Computed values

At the RPBE level, the Mo2Mn6Si2B3(001) surface [Pmmn] shows a ΔE_N (RPBE) of -1.47 eV.

At the RPBE level, the (10-14) surface of Sr6PbGeO2 [R32] shows a ΔE_N (RPBE) of 0.26 eV.

According to RPBE, the (001) surface of Y2Sc2SnSiO [P4/nmm] has a ΔE_N (RPBE) of -0.12 eV.

According to RPBE, the Ba2Zn(001) surface [I4/mmm] (slab: large) has a ΔE_N (RPBE) of -0.70 eV.